* Ru3NbTi2 in P4/mmm: r²SCAN unit cell volume 89.04 Å³, number of atoms in the cell 6